ordered CaS₀.₅Se₀.₅ [R3m]
functional: DFT-r2SCAN
cell volume V (hexagonal axes): 299.7 Å³
number of atoms in the cell: 12

VFrTe₂ [C2/c]
functional: r2SCAN+rVV10
unit-cell volume (Z = 4): 649.8 Å³
volume per atom: 40.61 Å³

Mo₃Ti₂HfN₆ [P3m1]
functional: DFT-r2SCAN
unit cell volume: 122.6 Å³
number of atoms in the cell: 12
volume per atom: 10.21 Å³

Cd₅S₄Cl₂ [Cm]
functional: r2SCAN+rVV10
unit cell volume (Z = 2): 570.0 Å³

RaSb₂O₆ [P3̄1m]
functional: DFT-r2SCAN
conventional cell volume (9 atoms): 147.9 Å³

Co₂Tb₃Ge₄ [C2/m]
functional: DFT-r2SCAN
volume of the unit cell (Z = 2): 352.4 Å³

calcite-type scandium orthoborate [R3̄c]
functional: DFT (LDA)
cell volume V (hexagonal axes): 289.9 Å³
number of formula units Z: 6

scandium chromite [Pnma]
functional: PET-OMat-S+D3(BJ) (machine-learned potential)
remark: not the ground state
cell volume: 204.0 Å³
number of formula units Z: 4

AuLi₂Ge [F4̄3m]
functional: CHGNet 0.3.0 (machine-learned potential)
unit cell volume (16 atoms): 245.6 Å³

Co₅MoTa₂ [Pmmm]
functional: PET-OMat-S (machine-learned potential)
cell volume (Z = 1): 102.6 Å³
volume per atom: 12.83 Å³

ordered Mg₀.₅Zn₀.₅HfO₃ [R3]
functional: DFT (LDA)
cell volume (hexagonal axes, 30 atoms): 331.8 Å³

YGaO3 [C2/m]
functional: DFT-PBEsol
volume of the unit cell: 267.8 Å³
number of formula units Z: 4

LiGe6(BF4)N6F6 [P21]
functional: vdW-DF-cx
conventional cell volume (Z = 2): 668.6 Å³
volume per atom: 13.93 Å³

GaAc₂RbSe₅ [I4/mcm]
functional: DFT-HSE06
volume of the unit cell: 1081 Å³
number of formula units Z: 4

GdNaRb₂F₆ [I4/m]
functional: PBE+U
cell volume V: 373.6 Å³
number of atoms in the cell: 20

AgCd2AlS4 [I-42m]
functional: PET-MAD-S 1.6+D3(BJ) (machine-learned potential)
unit-cell volume: 365.6 Å³
number of formula units Z: 2